DFT results

Crystal	Symmetry	Case	Theory	Remark	Result
LiGe3N4	Imm2	-	Meep, on r2SCAN+rVV10 with the gap of HSE06	-	ER of the wire-grid polarizer (WGP) at 193 nm 29.9 dB; TM transmittance of the wire-grid polarizer at 193 nm 28 %
orthorhombic AtCl3	Cmc21	+3.6% shear strain between [100] and [001]	rVV10	doubtful: it relaxed to a cell whose proportions differ from the given one's by over 8%	wavenumber of the lowest-lying optical phonon at the Brillouin zone centre (negative if imaginary) 38.88 cm-1
P4/mmm CoPt(001) on Fm-3m GeTe(100)	-	-	r2SCAN+rVV10 with HSE06 band edges	this method failed a lab check: a barrier's change between two metals on one substrate	Ec − EF at the interface 0.25 eV; EF − Ev at the interface 0.03 eV
rhombohedral BBa2Pt6Si	R-3m	-	r2SCAN meta-GGA	-	g(EF) 0.33 per eV per atom